Computed values

r²SCAN+rVV10 gives an aluminum fluoride (10$\bar{1}$1) (R$\bar{3}$c)/gallium oxide (0001) (R$\bar{3}$c) stack a W$_{sep}$ of 1.15 J/m2, a smallest cross-interface atomic separation of 1.82 angstrom and an interface dipole Δ of 3.59 eV.

PBEsol predicts that ordered Ba$_{0.5}$Sr$_{0.5}$LaNO in R3m (ordering with R3m symmetry, 10% of pairs unlike) has an energy measured from that of the R3m ordering with an unlike-pair fraction of 40% of 39.34 meV per atom.

r²SCAN shifted to the HSE06 gap gives TiV$_{2}$O$_{7}$ in Pa$\bar{3}$ a long-wavelength index of refraction of 2.13, a high-frequency dielectric constant ε$_{∞}$ of 4.54, a refractive index at a wavelength of 589 nm of 2.25, a V-number of 13, a photon energy hν at the 1 per micron onset of direct absorption of 3.60 eV and a calculated E$_{onset}$ − E$_{g}$ of 0.17 eV.

r²SCAN+U gives orthorhombic perovskite NaCoF$_{3}$ a Co quadrupolar coupling constant C$_{Q}$ (absolute value) of 96.9 MHz and a highest-frequency Co NQR line of 20.5 MHz.

r2SCAN gives α′H-Ca$_{2}$SiO$_{4}$ a zz component of the Si electric-field-gradient tensor in its principal axis system of 0.75 ×10²¹ V/m² and an EFG asymmetry parameter η at the Si site of 0.80.

r²SCAN+rVV10 gives SrCoGa in P4/nmm a density of states at the Fermi level of 0.72 per eV per atom.

r²SCAN+rVV10 gives K2LiSbI6 in R3 a mean Bader basin volume V$_{Bader}$ of K of 24.2 Å3, a mean Bader basin volume V$_{Bader}$ of Li of 4.3 Å3, a mean Bader basin volume V$_{Bader}$ of Sb of 22.9 Å3 and a mean Bader basin volume V$_{Bader}$ of I of 53.0 Å3.

PBEsol predicts that anti-K2NiF4-type Ca$_{4}$Sb$_{2}$O has a lowest zone-centre optic mode frequency (negative when imaginary) of 75.35 cm⁻¹.